compound & space group & system & method & remark & result \\
\hline
HfTiCN & Pmn21 & - & r2SCAN+D3(BJ) & - & density of states within about 0.2 eV of the Fermi level 0.268 states/eV per atom \\
Na2SrSe2 & P-3m1 & - & r²SCAN & - & lattice constant a 4.612 Å; lattice constant c 7.526 Å; density 3.491 g/cm³; mean distance to the nearest neighbour 2.928 Å; mean distance from Na to its 4 nearest neighbours 2.892 Å \\
ordered Ga0.25Al0.75N & Cm & - & r²SCAN & - & bulk modulus 208 GPa \\
Mg4RhPd & P4/mmm & - & r²SCAN & - & resistivity at 300 K of a square wire 8 nm wide in r2SCAN, with any correction for spin-orbit coupling 21.3 μΩ cm; Drude lifetime of the electrons at 300 K 21.5 fs; phonon-limited resistivity at 77 K by Ziman's formula in r2SCAN, with any correction for spin-orbit coupling 1.17 μΩ cm; plasma energy in r2SCAN 5.70 eV; rise of the phonon-limited resistivity with temperature at 300 K in r2SCAN, with any correction for spin-orbit coupling 0.365 % per K; ratio of the highest to the lowest resistivity by direction in r2SCAN, with any correction for spin-orbit coupling 1.29 \\
InVO4-V & - & zirconium on the indium site (Zr_{In}), 1 in every 4 substituted & PBEsol+U & - & net spin moment of the cell 1 μB; largest spin moment on one atom 0.971 μB \\
CoPtPdSi3 & P4mm & under 15 GPa & GGA-PBEsol & - & density of states within about 0.2 eV of the Fermi level 0.475 states/eV per atom \\
CsNbO3 & R3m & - & r²SCAN & - & lowest optical phonon at the zone centre (negative if imaginary) 153.0 cm⁻¹ \\
Ag0.25Cu1.75ZnSiS4 & Pc & random alloy & r²SCAN & - & mean nearest neighbour distances (Ag–S) 2.50 Å; mean nearest neighbour distances (Cu–S) 2.31 Å \\
Na6PtAs2 & R-3m & - & r²SCAN & - & electron effective mass 0.52 m_e \\
HgMnTe3O12(001) & P2 & - & learned potential, on a structure that it relaxed and DFT didn't & - & adsorption energy of H2O by a learned potential, on a structure that it relaxed and DFT didn't -1.09 eV; adsorption energy of NH3 by a learned potential, on a structure that it relaxed and DFT didn't -1.80 eV; adsorption energy of H2O less that of NH3 by a learned potential, on a structure that it relaxed and DFT didn't 0.71 eV \\
defect stannite ZnIn2Se4 & I-42m & - & r2SCAN and r2SCAN+rVV10 & - & highest polar longitudinal frequency 241 cm-1 \\
La2O3 glass & - & sodium on the lanthanum site (NaLa) & HSE & this method failed its lab check; a learned potential made the glass & standard deviation over sites of the transition level above valence band (0/-1) 0.11 eV; standard deviation over sites of the transition level above valence band (-1/-2) 0.15 eV; standard deviation over sites of the transition level above valence band (0/-2) 0.07 eV \\